Calculations on Ba2ThI8 (C2/m) with r²SCAN+rVV10 yield an E$_{f}$ of -1.71 eV/atom. With r²SCAN+rVV10, we obtain for P6$_{3}$mc GaN (11$\bar{2}$0) with a R$\bar{3}$ ZnSnF$_{6}$ (01$\bar{1}$2) overlayer an ideal work of separation of 1.66 J m⁻², a shortest interatomic distance across the interface of 1.87 Å and an interface dipole of 2.77 eV. Calculations on Hf2ZrSb (Cmcm) with r²SCAN yield a PDOS(E$_{F}$) of hafnium 5d orbitals per eV per atom of Hf of 0.65, a PDOS(E$_{F}$) of zirconium 4d orbitals per eV per atom of Zr of 0.54, a PDOS(E$_{F}$) of antimony 5s orbitals per eV per atom of Sb of 0.012 and a PDOS(E$_{F}$) of antimony 5p orbitals per eV per atom of Sb of 0.046. With r²SCAN, we obtain for Y$_{12}$Cu$_{6}$Sn (Im$\bar{3}$) a calculated energy gap of 0.00 eV. Calculations on Co$_{2}$Al$_{2}$S$_{5}$ (P2/c) with r²SCAN+rVV10 yield a cell volume per atom of 18.4 Å3/atom. Calculations on LaCuF$_{6}$ (R$\bar{3}$m) with r²SCAN (remark: doubtful) yield a m$_{e}$* of 1.25 m_0. With SCAN+rVV10, we obtain for Fr2KScI6 (Fm-3m) an E$_{f}$ of -1.81 eV/atom. With r²SCAN, we obtain for the Co 2p level in C14 NbCo$_{2}$ (P6$_{3}$/mmc) (reference: CoTe2, in space group 164) a BE relative to E$_{F}$ of 778.42 eV, a ΔBE of 0.36 eV, an initial-state CLS of 0.97 eV and a core-hole screening contribution to the binding energy shift of -0.61 eV. With r²SCAN, we obtain for Ca$_{2}$HfO$_{4}$ (Pbam) an elastic stiffness constant C$_{11}$ of 268 GPa, an elastic stiffness constant C$_{12}$ of 90.0 GPa, an elastic stiffness constant C$_{13}$ of 63.8 GPa, an elastic stiffness constant C$_{22}$ of 185 GPa, an elastic stiffness constant C$_{23}$ of 89.6 GPa and an elastic stiffness constant C$_{33}$ of 305 GPa. Calculations on ZrPd$_{8}$Al$_{2}$ (Immm) with r²SCAN yield a reflectivity (450 nm) of 57 %, a reflectivity (550 nm) of 51 %, a reflectivity (633 nm) of 56 % and a reflectivity (650 nm) of 56 %. Calculations on Ba$_{2}$AlSn$_{2}$ (Ibam) with r²SCAN yield a resistivity × MFP, worst axis of 116 ×10⁻¹⁶ Ω m². With r²SCAN, we obtain for tin-119 Mössbauer spectra of La$_{2}$Au$_{4}$SnSb (P$\bar{3}$m1) a chemical isomer shift of tin relative to SnO$_{2}$ or CaSnO$_{3}$ of 1.90 mm/s, a Sn quadrupole splitting of 0.81 mm/s, a principal EFG component V$_{zz}$ at the Sn site of -9.72 ×10²¹ V/m² and a quadrupole asymmetry parameter for tin of 0.00. Calculations on PdPt$_{2}$Ag (R$\bar{3}$m) with r²SCAN yield an intraband plasma frequency of 6.39 eV, a √⟨v_F²⟩ of 5.26 ×10⁵ m/s, a λ × ρ$_{0}$ of 7.41 ×10⁻¹⁶ Ω m², a minimum unscreened plasma frequency of 3.94 eV, a highest plasma frequency ω$_{p}$ in any direction of 7.32 eV and a product of bulk resistivity and mean free path (ρ$_{0λ}$) along the optimal axis of 5.81 ×10⁻¹⁶ Ω m². With r²SCAN+U, we obtain for CuNiPt$_{2}$O$_{6}$ (Cmmm) a hole effective mass along c of 0.81 m_0, a m$_{h}$* along b of 5.6 m_0 and an effective mass of holes in the a direction of 9.5 m_0. With r²SCAN+rVV10, we obtain for RbNaAuAs (P21/m) an energy above the convex hull of 32 meV/atom, a cohesive energy (E$_{coh}$) of 2.75 eV/atom, a D$_{calc}$ of 5.83 g/cc and a formation energy per atom including spin-orbit coupling of -0.534 eV/atom. Calculations on SrCu$_{7}$O$_{12}$ (Im$\bar{3}$) with r²SCAN yield a principal EFG component V$_{zz}$ at the Sr site of 0.00 ×10²¹ V/m², a principal EFG component V$_{zz}$ at the O site of -15.9 ×10²¹ V/m², a quadrupole asymmetry parameter for oxygen of 0.29, a magnitude of C$_{Q}$(O) of 9.84 MHz and a highest zero-field quadrupole resonance frequency of the O nuclei of 2.90 MHz. With r²SCAN+rVV10, we obtain for Ti$_{2}$NbS$_{6}$ (C2/m) a width of the hyperbolic region of 0.19 eV and an average interband ε₂ between 800 and 2500 nm of 7.0. With r²SCAN's bands fitted to HSE06's (with spin-orbit coupling), we obtain for CuAu2VTe4 (P-42m) (temperature: 600, bands: hse06, carriers: holes, doping: 19) a HSE06 band gap of the underlying bands, including spin–orbit coupling of 0.74 eV. Calculations on Ge substituting for Bi in LaYBi2 (R-3m) (1 in 14) with TM yield a mean density of states in a window of roughly ±0.4 eV centred on E$_{F}$ of 0.284 states/eV per atom. Calculations on Ti$_{3}$N$_{2}$S$_{2}$ (R$\bar{3}$m) with r²SCAN yield a calculated energy gap of 0.00 eV. Calculations on HgZn$_{5}$S$_{4}$Te$_{2}$ (R3) with Stillinger-Weber (force field) yield an arithmetic mean of the Voigt and Reuss shear moduli of 32.87 GPa, an E$_{Hill}$ of 87.40 GPa, an elastic tensor component C$_{11}$ of 141.5 GPa, an elastic tensor component C$_{12}$ of 72.41 GPa, an elastic tensor component C$_{13}$ of 55.17 GPa and an elastic tensor component C$_{33}$ of 125.5 GPa. Calculations on the (100) facet of RbVO(PO$_{4}$) (P2$_{1}$2$_{1}$2$_{1}$) (O-terminated, with 2 O beneath) with r²SCAN+U yield a site-projected magnetic moment of the outermost V atoms of 0.69 μ_B. With PET-OMat-S (machine-learned potential), we obtain for HfTiMoCu (F-43m) a min. optical phonon freq. at Γ (imag. as negative) of 162.5 cm-1. Calculations on NaRhS2 (R3m) with PBEsol (remark: doubtful) yield an average electronic part of the relative permittivity of 11.63 and a zero-frequency electronic refractive index (directional average) of 3.410.